Computed values

Calculations on LiCuU$_2$O$_2$Se$_2$ (P-4m2) with DFT-r2SCAN yield a principal EFG component V$_{zz}$ at the Li site of 0.00 ×10²¹ V/m², a principal EFG component V$_{zz}$ at the Cu site of -0.54 ×10²¹ V/m², a η$_Q$(Cu) of 0.02, a Cu quadrupolar coupling magnitude of 2.88 MHz, a highest ν$_{NQR}$(Cu) of 1.44 MHz and a principal EFG component V$_{zz}$ at the Se site of -7.49 ×10²¹ V/m².
With DFT-r2SCAN, we obtain for Hf$_3$Zr$_2$As$_2$ (C2/m) a principal EFG component V$_{zz}$ at the Zr site of -6.25 ×10²¹ V/m², a η$_Q$(Zr) of 0.22, a Zr quadrupolar coupling magnitude of 26.6 MHz, a highest ν$_{NQR}$(Zr) of 7.90 MHz, a principal EFG component V$_{zz}$ at the As site of 4.89 ×10²¹ V/m² and a η$_Q$(As) of 0.98.
Calculations on U$_2$AsN$_2$ (P-3m1) with DFT-r2SCAN yield a principal EFG component V$_{zz}$ at the As site of -0.93 ×10²¹ V/m², a η$_Q$(As) of 0.00, an As quadrupolar coupling magnitude of 7.00 MHz, a highest ν$_{NQR}$(As) of 3.50 MHz, a principal EFG component V$_{zz}$ at the N site of -0.09 ×10²¹ V/m² and a η$_Q$(N) of 0.00.
With r2SCAN+rVV10, we obtain for C$_2$H$_8$I$_6$N$_4$S$_2$ (C2/c) a principal EFG component V$_{zz}$ at the C site of 2.89 ×10²¹ V/m², a η$_Q$(C) of 0.17, a principal EFG component V$_{zz}$ at the S site of -20.4 ×10²¹ V/m², a η$_Q$(S) of 0.77, a S quadrupolar coupling magnitude of 34.3 MHz and a highest ν$_{NQR}$(S) of 18.7 MHz.
Calculations on Ti$_2$SnS (R3m) with DFT-r2SCAN yield a principal EFG component V$_{zz}$ at the Sn site of -21.5 ×10²¹ V/m², a η$_Q$(Sn) of 0.00, a principal EFG component V$_{zz}$ at the S site of -0.39 ×10²¹ V/m², a η$_Q$(S) of 0.00, a S quadrupolar coupling magnitude of 0.659 MHz and a highest ν$_{NQR}$(S) of 0.329 MHz.
With DFT-r2SCAN, we obtain for HfTi$_2$NiIr$_2$Al$_3$ (Amm2) a principal EFG component V$_{zz}$ at the Ti site of 3.67 ×10²¹ V/m² and a η$_Q$(Ti) of 0.28.
With DFT-r2SCAN, we obtain for ScPd2 (C2/m) a principal EFG component V$_{zz}$ at the Sc site of 1.57 ×10²¹ V/m², a η$_Q$(Sc) of 0.60, a Sc quadrupolar coupling magnitude of 8.33 MHz and a highest ν$_{NQR}$(Sc) of 1.72 MHz.
Calculations on BaRuTeO$_6$ (P312) with DFT-r2SCAN yield a principal EFG component V$_{zz}$ at the Ba site of -10.2 ×10²¹ V/m², a η$_Q$(Ba) of 0.00, a Ba quadrupolar coupling magnitude of 58.3 MHz, a highest ν$_{NQR}$(Ba) of 29.1 MHz, a principal EFG component V$_{zz}$ at the Ru site of -18.5 ×10²¹ V/m² and a η$_Q$(Ru) of 0.00.
With DFT-r2SCAN, we obtain for Gd2CoAl4Ge2 (I4/mmm) a principal EFG component V$_{zz}$ at the Ge site of 2.03 ×10²¹ V/m², a η$_Q$(Ge) of 0.06, a Ge quadrupolar coupling magnitude of 9.60 MHz and a highest ν$_{NQR}$(Ge) of 1.60 MHz.
Calculations on Sr$_2$Y$_2$Sn$_2$O (I4/mmm) with DFT-r2SCAN yield a principal EFG component V$_{zz}$ at the Sr site of 1.81 ×10²¹ V/m², a η$_Q$(Sr) of 0.00, a Sr quadrupolar coupling magnitude of 13.4 MHz, a highest ν$_{NQR}$(Sr) of 2.23 MHz, a principal EFG component V$_{zz}$ at the Y site of -3.65 ×10²¹ V/m² and a η$_Q$(Y) of 0.17.
With DFT-r2SCAN, we obtain for PtCu4Si (C2/m) a principal EFG component V$_{zz}$ at the Si site of -1.66 ×10²¹ V/m² and a η$_Q$(Si) of 0.75.
With r2SCAN+U, we obtain for RbV2(PO4)3 (C2) a principal EFG component V$_{zz}$ at the Rb site of -8.24 ×10²¹ V/m², a η$_Q$(Rb) of 0.06, a Rb quadrupolar coupling magnitude of 26.6 MHz and a highest ν$_{NQR}$(Rb) of 13.3 MHz.
Calculations on Sc$_4$Al$_3$Sn (Pmm2) with DFT-r2SCAN yield a principal EFG component V$_{zz}$ at the Sn site of -5.79 ×10²¹ V/m² and a η$_Q$(Sn) of 0.44.
With r2SCAN+rVV10, we obtain for K2BaPbBi2 (Pmc21) a principal EFG component V$_{zz}$ at the Ba site of 9.01 ×10²¹ V/m², a η$_Q$(Ba) of 0.07, a Ba quadrupolar coupling magnitude of 51.4 MHz, a highest ν$_{NQR}$(Ba) of 25.7 MHz, a principal EFG component V$_{zz}$ at the Pb site of -16.8 ×10²¹ V/m² and a η$_Q$(Pb) of 0.70.
With r2SCAN+rVV10, we obtain for BaCaN (P3m1) a principal EFG component V$_{zz}$ at the Ba site of -16.2 ×10²¹ V/m², a η$_Q$(Ba) of 0.00, a Ba quadrupolar coupling magnitude of 92.5 MHz, a highest ν$_{NQR}$(Ba) of 46.2 MHz, a principal EFG component V$_{zz}$ at the Ca site of 1.19 ×10²¹ V/m² and a η$_Q$(Ca) of 0.00.
With DFT-r2SCAN, we obtain for K$_3$ReO$_5$ (P3$_1$21) a principal EFG component V$_{zz}$ at the Re site of -44.2 ×10²¹ V/m², a η$_Q$(Re) of 0.02, a Re quadrupolar coupling magnitude of 2074 MHz and a highest ν$_{NQR}$(Re) of 622 MHz.